First-principles data

r2SCAN+rVV10 gives GaSnBi intermetallic (#160) a total magnetic moment per formula unit of 0.00 μB.

r2SCAN predicts that NiGeTe (#29) has a total magnetic moment per formula unit of 0.00 μB.

r2SCAN gives the thulium sulfide Tm$_2$S$_3$ (#11) (remark: 4f moments left out) a total magnetic moment per formula unit of 0.00 μB.

PBEsol predicts that IrNi$_5$CuAg intermetallic (#71) (remark: another spin order may be lower) has a total magnetic moment per formula unit of 1.28 μB.

r2SCAN predicts that IrPt3Al2 (Pmma) has a total magnetic moment per formula unit of 0.00 μB.

r2SCAN+rVV10 gives Nd3HfSb5 (P63/mcm) (remark: 4f moments left out) a total magnetic moment per formula unit of 0.00 μB.

r2SCAN predicts that the hafnium silicide Hf$_5$Si$_3$ (#193) has a total magnetic moment per formula unit of 0.00 μB.

r2SCAN predicts that V3Mn4Ga (Im-3m) has a total magnetic moment per formula unit of 4.0 μB.

PBE gives VNbSe4 (Pmma) (remark: another spin order may be lower) a total magnetic moment per formula unit of 1.90 μB.

r2SCAN predicts that Zr5AgHg2 (P42/mcm) has a total magnetic moment per formula unit of 0.00 μB.

r2SCAN predicts that LaMn$_2$SiC (#63) has a total magnetic moment per formula unit of 0.00 μB.

r2SCAN predicts that the cobalt oxide CoO (#186) (remark: not the ground state) has a total magnetic moment per formula unit of 3.0 μB.

r2SCAN predicts that BaTiSe3 (Cmc21) has a total magnetic moment per formula unit of 0.00 μB.

HSE06 predicts that the strontium palladium titanium oxide SrPd$_3$Ti$_4$O$_{12}$ (#204) has a total magnetic moment per formula unit of 0.00 μB.

r2SCAN predicts that natisite-type Li$_2$TiGeO$_5$ has a total magnetic moment per formula unit of 0.00 μB.

r2SCAN predicts that Zr$_4$Ag$_3$ intermetallic (#139) has a total magnetic moment per formula unit of 0.00 μB.